Computed values

BAlSb2 (R3m) by PBE => conventional cell volume (hexagonal axes, 12 atoms) 289.7 Å³
TiGe (F-43m) by PBE => conventional cell volume 199.7 Å³, number of atoms in the cell 8
K2TbCl5 (Pnma) by r²SCAN => conventional cell volume 861.4 Å³, number of atoms in the cell 32, volume per atom 26.92 Å³
NiIn2GeO6 (R3) by r²SCAN+U => conventional cell volume (hexagonal axes, 30 atoms) 333.6 Å³
Y4PtAg3 (P4/mmm) by r²SCAN => conventional cell volume (8 atoms) 184.9 Å³
tungsten carbide (P63mc) by PBEsol => conventional cell volume 49.56 Å³, number of formula units Z 2, volume per atom 12.39 Å³
In2Ti8N7 (P-6m2) by LDA => conventional cell volume (Z = 1) 186.3 Å³
RuAg3Cu4 (P2/m) by SevenNet-0 (machine-learned potential) => conventional cell volume (8 atoms) 117.4 Å³